Simulation summary

formula & symmetry & system & functional & result \\
\hline
orthorhombic Pd$_{14}$AuAl & Amm2 & - & r2SCAN meta-GGA & volume 15.0 Å^3/atom \\
orthorhombic Ga$_{6}$AlPSb$_{6}$ & Imm2 & -2% biaxial strain in the (001) plane & r2SCAN meta-GGA & hole effective mass m$_{h}$* harmonically averaged over directions 0.181 m_0; total energy per atom referenced to zero strain 7.026 meV per atom; average in-plane stress (σ$_{xx}$ + σ$_{yy}$)/2 (tensile > 0) -2.109 GPa \\
P63/mmc SrAgP(10-10) on P4/nmm SnO(001) & - & - & r2SCAN+rVV10 & work of separation W$_{sep}$ 0.466 J/m2; minimum interfacial distance 2.61 Å; interface dipole potential -0.386 eV \\
Fm-3m HfN(100) on Pm-3m TiRu(110) & - & - & r2SCAN+rVV10 & work of separation W$_{sep}$ 3.37 J/m2; minimum interfacial distance 2.25 Å; work function difference (HfN minus TiRu) -2.33 eV \\